DFT results

compound & space group & functional & result \\
\hline
NbW5Mo & Fmm2 & PET-MAD-S 1.6 (machine-learned potential) & cell volume V (28 atoms) 453.8 Å³ \\
Pb$_{4}$Sn$_{3}$WO$_{13}$ & R3m, rhombohedral & r²SCAN & volume of the conventional unit cell (hexagonal axes, 63 atoms) 898.4 Å³ \\
NaGe3 & Pm-3m & PET-OMAD-S (machine-learned potential) & unit-cell volume 74.99 Å³; number of atoms in the cell 4; volume per atom 18.75 Å³ \\
Yb$_{2}$FeH$_{6}$ & Fm$\bar{3}$m, cubic & HSE & cell volume V 322.4 Å³; number of formula units Z 4 \\
Hf$_{3}$PdSb$_{7}$ & Pmm2, orthorhombic & r²SCAN & unit-cell volume (Z = 1) 263.1 Å³; volume per atom 23.92 Å³ \\
PbSrNb$_{2}$O$_{6}$ & P4/mmm, tetragonal & GGA-PBE & unit cell volume 135.1 Å³; number of atoms in the cell 10; volume per atom 13.51 Å³ \\
Al$_{2}$Te$_{3}$ & Cc, monoclinic & r2SCAN+rVV10 & volume of the conventional unit cell (20 atoms) 634.6 Å³ \\
TaNbSn & I4mm, tetragonal & GGA-PBEsol & volume of the unit cell (Z = 2) 112.0 Å³ \\
ScIn$_{2}$AlN$_{4}$ & I$\bar{4}$, tetragonal & PET-OMAD-S (machine-learned potential) & unit cell volume (16 atoms) 220.3 Å³ \\
AlRhNiZn & Imm2, orthorhombic & HSE & unit-cell volume 100.4 Å³; number of atoms in the cell 8; volume per atom 12.55 Å³ \\
BaSrAsBr & R3m, rhombohedral & r2SCAN+rVV10 & cell volume (hexagonal axes) 422.9 Å³; number of atoms in the cell 12 \\
InAl$_{3}$B$_{2}$N$_{6}$ & Cm, monoclinic & PET-MAD-S 1.6 (machine-learned potential) & conventional cell volume 279.8 Å³; number of formula units Z 2; volume per atom 11.66 Å³ \\